First-principles data

1. Al₄O₃(AsO₄)₂ [P1̄], temperature: 300: Boltzmann equation in r2SCAN+D4 mean lattice thermal conductivity at 300 K by the Boltzmann equation in r2SCAN 5.71 W/(m K), lattice thermal conductivity in r2SCAN with dispersion forces at 300 K in the worst direction 2.54 W/(m K), ratio of the best direction's lattice thermal conductivity to the worst's at 300 K by the Boltzmann equation in r2SCAN 3.11, mean width of the phonons, as a share of their frequency, in r2SCAN with dispersion forces at 300 K 1.9 %, share of the lattice thermal conductivity that is tunnelling between modes at 300 K by the Boltzmann equation in r2SCAN 7.28 %
2. MgAl2O4 spinel [Fd-3m], temperature: 300: Boltzmann equation in r2SCAN mean lattice thermal conductivity at 300 K by the Boltzmann equation in r2SCAN 35.79 W/(m K), lattice thermal conductivity in its worst direction at 300 K by the Boltzmann equation in r2SCAN 35.79 W/(m K), ratio of the best direction's lattice thermal conductivity to the worst's at 300 K by the Boltzmann equation in r2SCAN 1.00, mean width of the phonons, as a share of their frequency, in r2SCAN at 300 K 0.8 %, share of the lattice thermal conductivity that is tunnelling between modes at 300 K by the Boltzmann equation in r2SCAN 3.38 %; vs observed: thermal conductivity = 15.1 W/(m K) (spinel, ceramic)
3. KYMg₄Se₄S₂ [P3̄m1], temperature: 300: Boltzmann equation in r2SCAN mean lattice thermal conductivity at 300 K by the Boltzmann equation in r2SCAN 7.44 W/(m K), lattice thermal conductivity in r2SCAN at 300 K in the worst direction 2.31 W/(m K), ratio of the lattice thermal conductivity in r2SCAN at 300 K in the best direction to that in the worst 4.3, mean width of the phonons, as a share of their frequency, in r2SCAN at 300 K 0.9 %, share of the lattice thermal conductivity that is tunnelling between modes at 300 K by the Boltzmann equation in r2SCAN 2.00 %
4. MnGe2O6 [Pnnm], temperature: 300, grain: 20: Boltzmann equation in r2SCAN (remark: without scattering by spins) mean lattice thermal conductivity at 300 K by the Boltzmann equation in r2SCAN 36.14 W/(m K), lattice thermal conductivity in its worst direction at 300 K by the Boltzmann equation in r2SCAN 24.14 W/(m K), ratio of the best direction's lattice thermal conductivity to the worst's at 300 K by the Boltzmann equation in r2SCAN 2.27, mean lattice thermal conductivity in r2SCAN at 300 K in grains of 20 nm 10.7 W/(m K)